{"formula": "MgV2O6(001)/InVO4(001) heterojunction", "xc": "r2SCAN+rVV10 with HSE06 band edges", "valence-band edge of MgV2O6 above that of InVO4 [eV]": -0.613, "conduction-band edge of MgV2O6 above that of InVO4 [eV]": -1.28}
{"formula": "trigonal KNaTeBr6", "sg": "P312, trigonal", "case": "under uniaxial strain of +1% in the [11-20] direction, other dimensions fixed", "xc": "r²SCAN", "energy relative to the unstrained structure [meV/atom]": 0.218, "σ_uniaxial (tensile > 0) [GPa]": 0.190}